DFT results

Zr55Hf26Si12B7 metallic glass; r²SCAN (remark: a learned potential made the glass); density: 8.062 g/cm³; mean coordination number: 11.81; average nearest-neighbor bond length: 3.079 angstrom; E_form: -0.169 eV/atom
Cs15NaPd8I16Cl32 (C2); HSEsol; density: 4.26 g/cm³; signed distance to the hull of all other phases (positive above): 13 meV per atom
a-Hf0.56Sc0.33Si0.11O0.73N0.73; r2SCAN+rVV10 (remark: a learned potential made the glass); density: 7.39 g/cm³
amorphous As43Ge27Te30; r2SCAN+rVV10 (remark: a learned potential made the glass); density: 5.189 g/cm³; Young's modulus: 28.366 GPa; mean coordination number: 2.990; average nearest-neighbor bond length: 2.562 angstrom; E_form: 0.087 eV/atom